PBEsol+DMFT run on AgO₆Pd₃ (Cmmm) finished: electronic heat capacity coefficient γ = 11.76 mJ/(mol K²)
PBEsol run on BaSnSr (F-43m) finished: lowest optical phonon at the zone centre (negative if imaginary) = 93.55 cm⁻¹, mean linear thermal expansion coefficient at 300 K = 14.26 10⁻⁶/K, mean Grüneisen parameter at 300 K = 1.129, heat capacity at constant pressure at 300 K = 74.94 J/(mol K), entropy at 298.15 K = 151.98 J/(mol K)
r2SCAN+rVV10 run on glassy Si₀.₅B₀.₄₄P₀.₀₆O₁.₈₁ (remark: a learned potential made the glass) finished: vibrational entropy at 300 K = 1.68 k_B per atom, zero-point energy = 115 meV/atom
r2SCAN run on CoNb₄S₈ (P6₃/mmc) finished: energy above hull = 0.0 meV/atom, cohesive energy = 5.37 eV/atom, states at Fermi level = 0.32 per eV per atom, unenhanced Sommerfeld coefficient = 9.9 mJ/(mol K²), density = 4.91 g/cm³
r2SCAN run on Cu₆Ge₂P₃Sr₂ (I4/mmm) finished: energy above hull = 41 meV/atom, cohesive energy = 3.89 eV/atom, states at Fermi level = 0.24 per eV per atom, unenhanced Sommerfeld coefficient = 7.3 mJ/(mol K²), density = 6.15 g/cm³
r2SCAN run on CScSnTi (P-3m1) finished: energy above hull = 72 meV/atom, cohesive energy = 5.66 eV/atom, states at Fermi level = 0.53 per eV per atom, unenhanced Sommerfeld coefficient = 5.00 mJ/(mol K²), density = 5.63 g/cm³, formation energy with spin-orbit coupling = -0.766 eV/atom
r2SCAN run on AgNiSb₄ (P2₁/c) finished: energy above hull = 100 meV/atom, cohesive energy = 2.95 eV/atom, states at Fermi level = 0.53 per eV per atom, unenhanced Sommerfeld coefficient = 7.50 mJ/(mol K²), density = 7.85 g/cm³, formation energy with spin-orbit coupling = 0.004 eV/atom
PBEsol+DMFT run on OTi₆ (P-31c), +1% biaxial strain in the (0001) plane finished: electronic heat capacity coefficient γ = 13.027 mJ/(mol K²)
r2SCAN run on FeMnPt₁₄ (Amm2) finished: energy above hull = 79 meV/atom, cohesive energy = 5.61 eV/atom, states at Fermi level = 1.22 per eV per atom, unenhanced Sommerfeld coefficient = 46.1 mJ/(mol K²), density = 19.52 g/cm³, formation energy with spin-orbit coupling = -0.140 eV/atom
PBEsol+DMFT run on Cu₃Nb₄ (P6/mmm) finished: electronic heat capacity coefficient γ = 19.586 mJ/(mol K²)
r2SCAN run on In₃Pt₂Sr₂ (C2/m) finished: energy above hull = 52 meV/atom, cohesive energy = 3.95 eV/atom, states at Fermi level = 0.40 per eV per atom, unenhanced Sommerfeld coefficient = 6.51 mJ/(mol K²), density = 8.69 g/cm³, formation energy with spin-orbit coupling = -0.765 eV/atom
PBEsol+DMFT run on AgAuNi₁₀ (C2/m) finished: electronic heat capacity coefficient γ = 271.1 mJ/(mol K²)
r2SCAN run on AgGa₅Mg₆ (Cmmm) finished: energy above hull = 49 meV/atom, cohesive energy = 2.41 eV/atom, states at Fermi level = 0.31 per eV per atom, unenhanced Sommerfeld coefficient = 8.8 mJ/(mol K²), density = 4.54 g/cm³
r2SCAN+rVV10 run on U2VSe6 (C2/m) finished: energy above hull = 91 meV/atom, cohesive energy = 4.91 eV/atom, states at Fermi level = 0.18 per eV per atom, unenhanced Sommerfeld coefficient = 3.96 mJ/(mol K²), density = 6.66 g/cm³, formation energy with spin-orbit coupling = -1.243 eV/atom
r2SCAN run on CaNi₂Sb₂ (C2/m) finished: energy above hull = 21 meV/atom, cohesive energy = 3.83 eV/atom, states at Fermi level = 0.47 per eV per atom, unenhanced Sommerfeld coefficient = 5.50 mJ/(mol K²), density = 6.60 g/cm³, formation energy with spin-orbit coupling = -0.527 eV/atom
PBEsol+DMFT run on C₆TiW₃Zr₂ (P4mm) finished: electronic heat capacity coefficient γ = 10.25 mJ/(mol K²)
a learned potential, harmonic, on a structure that the potential relaxed and DFT didn't run on LaMnO₆Sb (P312) finished: ratio of the lowest phonon gap's upper edge to its lower (1 if there is no gap) by a learned potential = 1.03, zero-point energy by a learned potential = 72.2 meV per atom, vibrational entropy at 298 K by a learned potential = 162.0 J/(mol K)
r2SCAN run on La₂OS₂ (P2₁/c) finished: vibrational entropy (50 K) = 14.0 J/(mol K), vibrational entropy (100 K) = 48.0 J/(mol K), vibrational entropy (200 K) = 109.0 J/(mol K), vibrational entropy (298 K) = 152.5 J/(mol K), vibrational entropy (600 K) = 235.5 J/(mol K), vibrational entropy (1000 K) = 298.0 J/(mol K)
r2SCAN run on SrIr4Ge6 (I-42m) finished: energy above hull = 10 meV/atom, cohesive energy = 5.34 eV/atom, states at Fermi level = 0.16 per eV per atom, unenhanced Sommerfeld coefficient = 4.2 mJ/(mol K²), density = 10.77 g/cm³, formation energy with spin-orbit coupling = -0.451 eV/atom
r2SCAN run on Se₄Ta₂V (C2/m) finished: energy above hull = 36 meV/atom, cohesive energy = 5.33 eV/atom, states at Fermi level = 0.39 per eV per atom, unenhanced Sommerfeld coefficient = 6.51 mJ/(mol K²), density = 8.76 g/cm³, formation energy with spin-orbit coupling = -0.945 eV/atom
r2SCAN run on AgAlAuY (F-43m) finished: energy above hull = 107 meV/atom, cohesive energy = 4.06 eV/atom, states at Fermi level = 0.34 per eV per atom, unenhanced Sommerfeld coefficient = 3.20 mJ/(mol K²), density = 8.94 g/cm³, formation energy with spin-orbit coupling = -0.568 eV/atom
r2SCAN run on Ca₇Ge₃N₂ (Cmmm) finished: energy above hull = 0.0 meV/atom, cohesive energy = 3.84 eV/atom, states at Fermi level = 0.16 per eV per atom, unenhanced Sommerfeld coefficient = 4.4 mJ/(mol K²), density = 3.28 g/cm³
r2SCAN+rVV10 run on K₂S₆U₂Zr (C2/m) finished: energy above hull = 31 meV/atom, cohesive energy = 5.28 eV/atom, states at Fermi level = 0.13 per eV per atom, unenhanced Sommerfeld coefficient = 3.3 mJ/(mol K²), density = 4.63 g/cm³, formation energy with spin-orbit coupling = -1.788 eV/atom
r2SCAN+rVV10 run on La4AsP2Te (P2/m) finished: energy above hull = 15 meV/atom, cohesive energy = 5.57 eV/atom, states at Fermi level = 0.27 per eV per atom, unenhanced Sommerfeld coefficient = 5.12 mJ/(mol K²), density = 5.77 g/cm³, formation energy with spin-orbit coupling = -1.869 eV/atom